Computed values

compound & space group & case & functional & remark & result \\
\hline
magnesium yttrium nitride MgY2N & P6_3/mmc & - & PET-OMat-S (machine-learned potential) & - & lowest zone-center optical phonon frequency (negative if imaginary) 26.02 1/cm \\
pseudowollastonite-type strontium metasilicate & - & (100) biaxial strain, ε∥ = +1.6%, ε⊥ = 0 & rigid-ion Morse (force field) & - & lowest zone-center optical phonon frequency (negative if imaginary) 61.28 1/cm \\
V-Co-Pt-Pd compound VCoPtPd & I-4m2 & - & DFT-PBEsol & doubtful & lowest zone-center optical phonon frequency (negative if imaginary) 129.5 1/cm \\
WRu3Al2 & P4/mmm & -1% biaxial strain in the (100) plane & DFT-PBEsol & - & lowest zone-center optical phonon frequency (negative if imaginary) 110.5 1/cm \\
strontium zinc tungsten oxide SrZnW2O8 & I-4 & - & SevenNet-l3i5 (machine-learned potential) & - & lowest zone-center optical phonon frequency (negative if imaginary) -119.4 1/cm \\
Si4GeSn3 & Pmm2 & at 0.5 gigapascals & PET-OMAD-S (machine-learned potential) & - & lowest zone-center optical phonon frequency (negative if imaginary) 53.72 1/cm \\
Hf6NiGe2 & P-62m & +1% uniaxial strain along [0001] & DFT-PBEsol & - & lowest zone-center optical phonon frequency (negative if imaginary) 98.83 1/cm \\
Al-Sn-Cu compound AlSn3Cu2 & Fmm2 & -1.2% [010] uniaxial strain & DFT-PBEsol & - & lowest zone-center optical phonon frequency (negative if imaginary) 74.31 1/cm \\
La2Ge2Se & R-3m & - & PET-OMat-S (machine-learned potential) & - & lowest zone-center optical phonon frequency (negative if imaginary) 84.77 1/cm \\
yttrium scandium zinc nitride YSc2ZnN & P4/mmm & - & PBEsol+U+D3(BJ) & - & lowest zone-center optical phonon frequency (negative if imaginary) 106.9 1/cm \\
Mo-Co compound MoCo2 & Immm & - & DFT-PBEsol & - & lowest zone-center optical phonon frequency (negative if imaginary) 150.1 1/cm \\
strontium selenate & I4_1/a & (001) biaxial strain, ε∥ = -2.25%, ε⊥ = 0 & DFT-PBEsol & - & lowest zone-center optical phonon frequency (negative if imaginary) 102.1 1/cm; average ε∞ 3.270; polarization-averaged long-wavelength refractive index 1.808; birefringence Δn (ne − no) -0.011 \\
thallium niobium oxide TlNbO4 & Pnc2 & - & DFT-PBEsol & - & lowest zone-center optical phonon frequency (negative if imaginary) 84.63 1/cm; average ε∞ 6.476; polarization-averaged long-wavelength refractive index 2.545 \\
palladium platinum antimonide PdPt2Sb2 & R-3m & +1% [1-100] uniaxial strain & PET-OMat-S (machine-learned potential) & - & lowest zone-center optical phonon frequency (negative if imaginary) 56.29 1/cm \\
mercury zinc selenide HgZn2Se3 & C2 & - & Stillinger-Weber (force field) & - & lowest zone-center optical phonon frequency (negative if imaginary) 42.09 1/cm \\
Sc4La3BiO12 & P1 & - & DFT-r2SCAN & - & lowest zone-center optical phonon frequency (negative if imaginary) 35.55 1/cm; average ε∞ 4.857; polarization-averaged long-wavelength refractive index 2.204 \\
GaAlB2As4 & Amm2 & - & PET-OMAD-S (machine-learned potential) & - & lowest zone-center optical phonon frequency (negative if imaginary) 72.18 1/cm; mean κ_lat (T = 300 K) 48.17 W m⁻¹ K⁻¹; mean phonon thermal conductivity κph at 300 K, excluding phonon-isotope scattering 49.64 W m⁻¹ K⁻¹ \\
trichloroborane & P6_3/m & at 1 gigapascals & HSE06+D3 & - & lowest zone-center optical phonon frequency (negative if imaginary) 42.06 1/cm \\
cesium potassium copper fluoride Cs2KCuF6 & Fm-3m & - & HSEsol & - & lowest zone-center optical phonon frequency (negative if imaginary) 66.52 1/cm \\
tungsten molybdenum carbide WMo3C4 & P-6m2 & - & PET-OMAD-S (machine-learned potential) & - & lowest zone-center optical phonon frequency (negative if imaginary) 186.3 1/cm \\
titanium tantalum silicide TiTa3Si2 & Fmm2 & +1.5% (001) biaxial strain & DFT-r2SCAN & - & lowest zone-center optical phonon frequency (negative if imaginary) 109.5 1/cm \\
Sr-Ni-Zn compound SrNiZn2 & R3m & - & PET-OMat-S (machine-learned potential) & - & lowest zone-center optical phonon frequency (negative if imaginary) 65.55 1/cm \\
NbTaS3Se & P3m1 & - & rVV10 & - & lowest zone-center optical phonon frequency (negative if imaginary) 27.70 1/cm \\
PdPt2TeS4Se & P1 & - & rVV10 & - & lowest zone-center optical phonon frequency (negative if imaginary) 98.60 1/cm \\